Q: What does r²SCAN+rVV10 with HSE06 band edges give for rock salt-structured ScN(001) with a Ni(001) overlayer?
A: The n-type Schottky barrier height is -0.02 eV.

Q: What does r²SCAN with spin–orbit coupling give for holes in Ag2CdSnSe4 [I-42m] (remark: The undoped crystal's own electrons and holes change the coefficient by 10 μV/K or more up to 10¹⁸ per cm³ at 300 K, up to 10¹⁹ at 600 K and up to 10²⁰ at 900 K, and the second set's often at heavier doping and lower temperature too. Those values, of which some even have their sign reversed, hang on the gap, and on giving electrons and holes the same relaxation time. r2SCAN usually makes a gap too narrow. HSE06 gives these bands a gap of 0.65 eV)?
A: The thermopower S with 1e+18 carriers/cm³ at 300 K is 274 μV/K, the thermopower S with 1e+19 carriers/cm³ at 300 K is 302 μV/K, the thermopower S with 1e+20 carriers/cm³ at 300 K is 154 μV/K and the thermopower S with 1e+21 carriers/cm³ at 300 K is 63 μV/K.

Q: What does DFT (r2SCAN) give for TaB6 [P-3m1]?
A: The ρ_calc is 7.03 g/cm³, the ΔE vs. competing phases is 162 meV per atom, the cohesive energy per atom is 6.63 eV atom⁻¹ and the DOS at the Fermi level is 0.17 per eV per atom.

Q: What does mBEEF give for GeTaO3 [C2]?
A: The V/N is 15.8 Å³/atom.

Task: estimate the r²SCAN+U+rVV10 result for Tl2WOCl5 [I4mm].
Answer: O NQCC (absolute value) 3.61 MHz and highest NQR transition frequency for O 1.08 MHz

Task: estimate the r²SCAN+D4 result for CdBe2Se2Te [Cmc21].
Answer: effective mass of electrons 0.36 m_0

Q: What does r²SCAN+rVV10 give for CrLuBa3S6 [R-3c]?
A: The effective mass of electrons is 2.10 m_0.

Task: estimate the DFT (r2SCAN) result for Ir2CoGa [P4/mmm].
Answer: asymmetry parameter of the electric field gradient at Co 0.00, electric field gradient Vzz at Ga -1.53 ×10²¹ V/m² and asymmetry parameter of the electric field gradient at Ga 0.00

Task: estimate the SevenNet-0 (machine-learned potential) result for AlZn2Ti3 [P4/mmm].
Answer: G_VRH 26.48 GPa, Young's modulus (Voigt–Reuss–Hill average) 74.21 GPa, elastic stiffness coefficient c11 141.3 GPa, elastic stiffness coefficient c12 116.6 GPa, elastic stiffness coefficient c13 112.9 GPa and elastic stiffness coefficient c33 164.7 GPa

Experiment gives Nd2Zr2O7 (Fd-3m) a formation enthalpy of -967.24 kcal/mol, or -3.8131 eV/atom (298 K).
Task: estimate the B3LYP result for pyrochlore neodymium zirconate.
Answer: E_f -3.79 eV atom⁻¹

Q: What does r²SCAN+rVV10 give for C19H16O3 [P-1]?
A: The E_f is -0.15 eV atom⁻¹.

Task: estimate the DFT (r2SCAN) result for AuCo2Hf [P4/mmm].
Answer: ε2 at 0.5 eV excluding the intraband (Drude) term 20, ε2 at 0.75 eV excluding the intraband (Drude) term 16, ε2 at 1 eV excluding the intraband (Drude) term 20, ε2 at 1.25 eV excluding the intraband (Drude) term 24, ε2 at 1.5 eV excluding the intraband (Drude) term 28 and ε2 at 2 eV excluding the intraband (Drude) term 35

Task: estimate the DFT (r2SCAN) result for AuAg5Mg4 [C2/m].
Answer: G 25.8 GPa, elastic modulus 69.8 GPa, Poisson's ratio 0.35, ρ_calc 7.81 g/cm³, hydrostatic bulk modulus 80.0 GPa and A^U 6.6

Q: What does DFT (r2SCAN) give for Ca3FeN3 [P63/m]?
A: The V/N is 15.8 Å³/atom.

Q: What does DFT (r2SCAN) give for C15 Ir2La?
A: The G is 68 GPa and the elastic modulus is 182 GPa.

Q: What does DFT (PBEsol) give for SnCdAg [I4mm]?
A: The DOS within ~0.2 eV of EF is 0.377 states/eV per atom, the elastic stiffness coefficient c11 is 90.89 GPa, the elastic stiffness coefficient c12 is 54.67 GPa, the elastic stiffness coefficient c13 is 59.11 GPa, the elastic stiffness coefficient c33 is 95.01 GPa and the elastic stiffness coefficient c44 is -0.48 GPa.

Task: estimate the DFT (r2SCAN) result for Rh4RuV3 [Amm2].
Answer: E_f -0.37 eV atom⁻¹

Task: estimate the DFT (r2SCAN) result for Zn3Ni12Fe [P4/mmm].
Answer: saturation magnetization 0.62 T and DOS spin polarization at EF -49 %

Task: estimate the DFT (r2SCAN) result for Ag5La4Ba [P4/mmm].
Answer: V/N 28.9 Å³/atom

Q: What does DFT (r2SCAN) give for potassium silver carbonate (KAgCO3) [Ibca]?
A: The electric field gradient Vzz at K is 0.95 ×10²¹ V/m², the asymmetry parameter of the electric field gradient at K is 0.42, the K NQCC (absolute value) is 1.39 MHz, the highest NQR transition frequency for K is 0.713 MHz, the electric field gradient Vzz at Ag is -18.0 ×10²¹ V/m² and the asymmetry parameter of the electric field gradient at Ag is 0.00.

Task: estimate the DFT (r2SCAN) result for Zn11IrCa [C2/m].
Answer: G 41.6 GPa, elastic modulus 109 GPa, Poisson's ratio 0.31, ρ_calc 7.89 g/cm³, hydrostatic bulk modulus 94.5 GPa and A^U 0.73

Task: estimate the DFT (r2SCAN) result for CoZr6Ge2 [P-62m].
Answer: ε2 at 0.5 eV excluding the intraband (Drude) term 75, ε2 at 0.75 eV excluding the intraband (Drude) term 46, ε2 at 1 eV excluding the intraband (Drude) term 32, ε2 at 1.25 eV excluding the intraband (Drude) term 31, ε2 at 1.5 eV excluding the intraband (Drude) term 27 and ε2 at 2 eV excluding the intraband (Drude) term 17

Task: estimate the DFT (r2SCAN) result for the (102) surface of Fe5B3 [I4/mcm].
Answer: E_surf 2.56 J/m2

Q: What does DFT (r2SCAN) give for filled skutterudite Fe4ThP12 (T = 300 K)?
A: The κph is 18 W/mK, the phonon thermal conductivity of the isotopically pure crystal is 20 W/mK, the κL at 100 nm grain size is 12 W/mK, the lattice component of thermal diffusivity is 7.4 mm²/s, the CV per unit volume is 2.46 MJ/(m³ K) and the heat-capacity-weighted anharmonic phonon linewidth as a percentage of frequency is 0.29.